Within PET-OMat-S (machine-learned potential), Tl₂VCS in P6̄m2 is found to have a volume of the unit cell (5 atoms) of 102.0 Å³ and a volume per atom of 20.41 Å³.
NaAgGa₂Te₄ in I4̄ was studied in hybrid DFT (HSE06), where its cell volume (16 atoms) equals 521.8 Å³.
HfVO₄ in Pc was studied in SevenNet-0 (machine-learned potential), where its unit cell volume equals 132.1 Å³ and its number of atoms in the cell equals 12.
Within DFT (r2SCAN), LuHf₂N₂ in R3̄m is found to have a unit cell volume (hexagonal axes, 15 atoms) of 218.2 Å³.
Pt₄Ag in C2/m was studied in DFT (r2SCAN), where its unit cell volume equals 155.7 Å³, its number of atoms in the cell equals 10 and its volume per atom equals 15.57 Å³.
Within rVV10, C₄H₁₂AuN₂O₆ in C2/c is found to have a unit cell volume (100 atoms) of 868.5 Å³.
Within r²SCAN+D3(BJ)+SOC, Y₄CuZn in P4/mmm is found to have a unit cell volume of 152.4 Å³ and a number of formula units Z of 1.
Within DFT (r2SCAN), NaSrSmO₃ in Imm2 is found to have a unit cell volume (Z = 2) of 186.2 Å³.
AuCdSn2 in P-3m1 was studied in PET-MAD-S 1.6 (machine-learned potential), where its conventional cell volume (4 atoms) equals 100.5 Å³ and its volume per atom equals 25.12 Å³.
Within DFT (r2SCAN), Y2Zn3 in Cmmm is found to have a unit cell volume (10 atoms) of 211.2 Å³.
Li2CdGeSe3Te in Cm was studied in PET-MAD-S 1.6 (machine-learned potential), where its cell volume V (16 atoms) equals 416.6 Å³ and its volume per atom equals 26.04 Å³.
Ga₅Al₃Te₃Se₅ in P3m1 was studied in r²SCAN+D3(BJ), where its conventional cell volume equals 429.7 Å³ and its number of formula units Z equals 1.